DFT results

Compound  Symmetry  Theory  11 component of the elastic stiffness tensor in Voigt notation [GPa]  12 component of the elastic stiffness tensor in Voigt notation [GPa]  13 component of the elastic stiffness tensor in Voigt notation [GPa]  33 component of the elastic stiffness tensor in Voigt notation [GPa]  44 component of the elastic stiffness tensor in Voigt notation [GPa]  14 component of the elastic stiffness tensor in Voigt notation [GPa]
TlErTe2  R-3m  r2SCAN+rVV10  67.3  17.8  25.9  60.9  30.3  13.1